Computed values

r2SCAN meta-GGA gives RbHS (R3m) a calculated band-gap energy of 3.7 eV.
HSE06 hybrid DFT predicts that Ba3Sn2VO9 (C2/m) has a calculated band-gap energy of 2.9 eV.
PBEsol+DMFT predicts that WCoPt6 (Fmmm, #69) has a calculated band-gap energy of 0.0 eV.
HSE06 hybrid DFT predicts that K2NdPmTe4 (P2/m) (remark: 4f levels left out) has a calculated band-gap energy of 1.9 eV.
HISS predicts that the (010) surface of Ag2AuGaF6 (C2/m) (17.1 Å film) has a calculated band-gap energy of 3.9 eV.
r2SCAN+rVV10 predicts that BiAuS2 (P1) has a calculated band-gap energy of 1.0 eV.
r2SCAN meta-GGA gives U4Os7Si6 (Im-3m) a calculated band-gap energy of 0.0 eV.
HSE06 hybrid DFT gives Ca4YO(BO3)3 (yttrium calcium oxyborate) (Cm, #8) a calculated band-gap energy of 6.2 eV.
HSE06 hybrid DFT predicts that Sr3OS2 (P-3m1, #164) has a calculated band-gap energy of 3.5 eV.
HSE06 hybrid DFT gives ScNaSnS4 (Imma, #74) a calculated band-gap energy of 1.5 eV.
HSE06 hybrid DFT gives Ni2AuAl4 (R-3m, #166) a calculated band-gap energy of 0.0 eV.
HSEsol predicts that Sr3BiO (Pm-3m, #221) has a calculated band-gap energy of 0.0 eV.
DD-RSH-CAM gives B1 potassium bromide (-1.5% uniaxial strain along [111]) a calculated band-gap energy of 7.6 eV. In experiments on unstrained KBr (Fm-3m), the band gap is 7.4 eV.
HISS gives the (11-20) surface of Zr2GaC (R3m, #160) (6.6 Å film) a calculated band-gap energy of 0.0 eV.
vdW-DF-C09 predicts that ilmenite-type lithium niobate has a calculated band-gap energy of 3.8 eV. Measurements on LiNbO3 (R3c) find an optical gap of 3.85 eV (single crystal, congruent composition, absorption edge at 322 nm).
HSE06 hybrid DFT predicts that Ho2O2Se (P-3m1) (remark: 4f levels left out) has a calculated band-gap energy of 3.1 eV.
TASK gives HfSnS3Se (Cm, #8) a calculated band-gap energy of 1.5 eV.
HSE06 hybrid DFT gives a randomly substituted solid solution of PbxMg1−xSe (x = 0.622) (Fm-3m, #225) a calculated band-gap energy of 1.7 eV.
BLYP predicts that the (100) surface of FeIr2Pt (I-4m2) (7.6 Å film) has a calculated band-gap energy of 0.0 eV.
HSE06 hybrid DFT predicts that Sr4Bi2O (P21/m) has a calculated band-gap energy of 0.6 eV.
HSE06 hybrid DFT gives TlTaTeO6 (P312) a calculated band-gap energy of 2.5 eV.
HSE06 hybrid DFT gives Au3AgBi2In2 (Fmmm, #69) a calculated band-gap energy of 0.0 eV.
GGA-PBEsol gives Cs3RbTe2 (P-4m2, #115) (on the lattice of Cs3RbSe2) a calculated band-gap energy of 2.0 eV.
r2SCAN meta-GGA gives Li2PbF6 (lithium hexafluoroplumbate) (P-31m, #162) a calculated band-gap energy of 3.9 eV.